Simulation summary

crystal, space group, method, lowest direct band-to-band transition energy minus band gap in DD-r2SCANH [eV]
SnZrO4, "P2/c, no. 13", DD-r2SCANH with spin-orbit coupling, 0.18
Ca3Ge2As4, "P21/c, no. 14", DD-r2SCANH with spin-orbit coupling, 0.10
AlCoFeTi, "F-43m, no. 216", DD-r2SCANH, 0.00
AgNa5O4, "C2/m, no. 12", DD-r2SCANH with spin-orbit coupling, 0.08
NaCN2H, "Pbcm, no. 57", DD-r2SCANH, 0.00
Al4Zn4Mg3Cu5LiSe16, "P1, no. 1", DD-r2SCANH with spin-orbit coupling, 0.00
AlLiSi3C4, "Pmn21, no. 31", DD-r2SCANH, 0.37
Bi2O2ICl, P4mm, DD-r2SCANH with spin-orbit coupling, 0.28